Calculations on orthorhombic Sc2CoSn6 (Cmmm) with r2SCAN meta-GGA yield an average atomic basin volume of scandium from Bader analysis of 13.1 Å³, an average atomic basin volume of cobalt from Bader analysis of 14.5 Å³ and an average atomic basin volume of tin from Bader analysis of 26.7 Å³. Calculations on Ni4Zn3Ga (Pmma) with r2SCAN meta-GGA yield an average atomic basin volume of nickel from Bader analysis of 12.0 Å³, an average atomic basin volume of zinc from Bader analysis of 11.1 Å³ and an average atomic basin volume of gallium from Bader analysis of 11.9 Å³. With r2SCAN+rVV10, we obtain for monoclinic Ca2PdSb (P2_1/m) an average atomic basin volume of calcium from Bader analysis of 15.3 Å³, an average atomic basin volume of palladium from Bader analysis of 34.0 Å³ and an average atomic basin volume of antimony from Bader analysis of 40.9 Å³. With r2SCAN+rVV10, we obtain for trigonal Pb2As2Po5 (P-3m1) an average atomic basin volume of lead from Bader analysis of 28.9 Å³, an average atomic basin volume of arsenic from Bader analysis of 23.9 Å³ and an average atomic basin volume of polonium from Bader analysis of 37.3 Å³.